Calculated properties

Zn2HfO4 (space group Pc) / r²SCAN / unit cell volume (56 atoms): 644.6 Å³ / volume per atom: 11.51 Å³
La2FeZrS6 (space group Fm-3m) / SevenNet-0 (machine-learned potential) / unit cell volume (Z = 4): 824.0 Å³
TaSbS2 (space group P-6m2) / r²SCAN / unit cell volume (Z = 1): 83.48 Å³
Co2Pd3Ni2 (space group R3m) / SevenNet-l3i5 (machine-learned potential) / unit cell volume (hexagonal axes): 275.1 Å³ / number of formula units Z: 3
4H-Si (space group P63/mmc) / GFN1-xTB (tight binding) / unit cell volume (8 atoms): 176.0 Å³
Pb3As2 (space group R-3m) / optB86b-vdW / unit cell volume (hexagonal axes, 15 atoms): 435.6 Å³
RuMo2Nb3 (space group Cmmm) / PET-OMAD-S (machine-learned potential) / unit cell volume: 383.9 Å³ / number of atoms in the cell: 24
LiI (space group Fm-3m) / GGA-PBEsol / unit cell volume (8 atoms): 205.6 Å³
SrSnO (space group P21/m) / r²SCAN / unit cell volume (30 atoms): 708.9 Å³
Zn3Fe2GeS8 (space group Aem2) / r²SCAN / unit cell volume: 1174 Å³ / number of formula units Z: 4
Te2Br (space group C2/m) / rev-vdW-DF2 / unit cell volume: 413.4 Å³ / number of atoms in the cell: 12
Zn4IrSc5 (space group P4/mmm) / r²SCAN / unit cell volume: 180.5 Å³ / number of formula units Z: 1
RuPdPt7Pb (space group I4/mmm) / r²SCAN / unit cell volume (Z = 4): 631.2 Å³
VSnNaCl6 (space group P-31c) / r2SCAN+U+rVV10 / unit cell volume: 448.4 Å³ / number of formula units Z: 2 / volume per atom: 24.91 Å³
Zn2SnSiP4 (space group I-4) / HSE06+D3 / unit cell volume: 321.6 Å³ / number of atoms in the cell: 16
PbSe (space group P4/nmm) / DFT-LDA / unit cell volume (4 atoms): 104.4 Å³ / volume per atom: 26.11 Å³
ZrBrCl (space group P2_1/m) / r2SCAN+rVV10 / unit cell volume: 148.2 Å³ / number of atoms in the cell: 6
Pt3ScAgO8 (space group R3m) / MACE-MPA-0+D3(BJ) (machine-learned potential) / unit cell volume (hexagonal axes, Z = 3): 487.3 Å³ / volume per atom: 12.50 Å³
C15 Ir2Gd / HSE / unit cell volume (Z = 8): 430.3 Å³ / volume per atom: 17.93 Å³
W12Al7TlO48 (space group P1) / r²SCAN / unit cell volume (Z = 1): 1059 Å³
Ta2ScMgN4 (space group P2/m) / r²SCAN / unit cell volume (Z = 1): 84.64 Å³
NbTi3O8 (space group Cmc2_1) / r2SCAN+U / unit cell volume (Z = 4): 570.2 Å³
HfSe2 (space group P2_1/c) / WC / unit cell volume: 270.8 Å³ / number of atoms in the cell: 12
Cu12Sc (space group I4/mmm) / r²SCAN / unit cell volume (Z = 2): 325.8 Å³ / volume per atom: 12.53 Å³